Simulation summary

Task: estimate the r2SCAN meta-GGA result for Tb2Cu2In (space group P4/mbm).
Answer: unscreened plasma energy of free electrons 3.85 eV, least unscreened plasma energy over polarisations 3.25 eV, lowest plasmon 13.31 eV, plasmonic quality −ε1/ε2 at 633 nm 0.14, sunlight absorbed by an opaque piece 42 % and daylight through a 10 nm film 33 %

Q: What does r2SCAN meta-GGA give for GdPdCd (space group P-62m)?
A: The colour CIELAB (L*) is 78, the colour CIELAB (a*) is 1, the colour CIELAB (b*) is 11 and the colour CIELAB (C*) is 11.

Q: What does HSE06 hybrid DFT give for CoCuGe (space group P4/nmm)?
A: The calculated band gap is 0.00 eV.

Q: What does r2SCAN meta-GGA give for orthorhombic thallium mercury zirconium fluoride (TlHgZrF$_{7}$) (space group Cmcm)?
A: The formation energy is -2.92 eV per atom.

Q: What does HSE06 hybrid DFT give for triclinic potassium hydrogen selenite (space group P$\bar{1}$)?
A: The calculated least direct gap is 5.97 eV and the calculated band gap with spin-orbit coupling is 5.78 eV.

Task: estimate the HSE06+D3 result for GaCl2I (space group C2/m) (at 6 GPa).
Answer: longest distance from I to its first shell of neighbours 2.437 Å and change in volume -30.59 %

Q: What does r2SCAN with HSE06 band edges give for Sb at the Ge position in monoclinic Cu$_{2}$CdGeSe$_{3}$S (space group Cm)?
A: The zero phonon line (hole capture at charge 0) is 0.77 eV, the relaxation energy (hole capture at charge 0) is 0.17 eV, the mean phonon energy (hole capture at charge 0) is 22 meV, the lower bound on the Huang Rhys factor (hole capture at charge 0) is 7.5, the classical barrier to nonradiative capture (hole capture at charge 0) is 0.54 eV and the emission peak if radiative (hole capture at charge 0) is 0.60 eV.

Q: What does r2SCAN+U give for monoclinic strontium plutonium ruthenium oxide (Sr$_{2}$PuRuO$_{6}$) (space group P2$_{1}$/c)?
A: The energy above hull is 38 meV/atom and the density is 7.36 g/cm³.

Q: What does r2SCAN meta-GGA give for Mg2MnVN4 (space group Pmn21)?
A: The states at the Fermi level per eV per atom of its element (Mn 3d) is 0.53, the states at the Fermi level per eV per atom of its element (V 3d) is 0.20 and the states at the Fermi level per eV per atom of its element (N 2p) is 0.13.

Task: estimate the r2SCAN meta-GGA result for NbNi14Al (space group P4/mmm).
Answer: magnetisation 0.42 T and spin polarisation at Fermi level -76 %

Task: estimate the PET-OMAD-S (machine-learned potential) result for monoclinic Ti$_{2}$HfTaC$_{2}$N$_{2}$ (space group Cm) (superlattice period 1 + 1).
Answer: volume 10.4 Å³ per atom

Q: What does PBEsol, at the ground state's structure give for cubic Ca$_{3}$MgHfSi$_{3}$O$_{12}$ (space group Ia$\bar{3}$)?
A: The estimated depth of Ce³⁺'s 5d level below the conduction band is 0.93 eV.

Q: What does r2SCAN meta-GGA give for La2Ru12Si7 (space group P-6)?
A: The interband ε2 (3 eV) is 15 and the interband ε2 (5 eV) is 8.4.

Task: estimate the r2SCAN+rVV10 result for tetragonal NbPS$_{6}$ (space group I4$_{1}$/acd).
Answer: electron density of states mass 2.6 m_e, effective density of conduction states at 300 K 1e+20 per cm³, distance to the next conduction band 0.00 eV, hole mass 1.3 m_e, hole density of states mass 1.4 m_e and effective density of valence states at 300 K 4e+19 per cm³

Task: estimate the r2SCAN shifted to the HSE06 gap result for hexagonal sodium platinum selenide (NaPt$_{2}$Se$_{3}$) (space group P6$_{3}$mc).
Answer: refractive index at 589 nm (across c) 4.28 and refractive index at 589 nm (along c) 2.63

Task: estimate the optB86b-vdW result for hexagonal tantalum disulfide (space group P6$_{3}$mc).
Answer: barrier to sliding 1.45 meV/Å² and barrier to sliding, at the harder gap if there are two 1.45 meV/Å²